DFT results

r2SCAN with hybrid band edges predicts that the Ga0.5Y0.5O0.91N0.39/4H-SiC interface (remark: a learned potential made the glass; this method failed a lab check: barrier for electrons) has an electron barrier height of -0.508 eV.
r2SCAN+rVV10 with HSE06 band edges predicts that a Hf5Te4 (110)/AlP (110) Schottky contact (remark: this method failed a lab check: a barrier's change between two metals on one substrate) has an n-type Schottky barrier height of 0.726 eV and a p-type Schottky barrier height of 1.54 eV.
r2SCAN with HSE06 band edges predicts that Ni in contact with Ge (110) has an n-type Schottky barrier height of 0.58 eV and a p-type Schottky barrier height of 0.07 eV. Experimentally, Ni on Ge has a Schottky barrier for electrons of 0.49 eV (n-type).
r2SCAN+rVV10 with HSE06 band edges predicts that a LaSb (100)/LiO (10-12) Schottky contact (remark: this method failed a lab check: a barrier's change between two metals on one substrate) has an n-type Schottky barrier height of 2.29 eV and a p-type Schottky barrier height of 2.08 eV.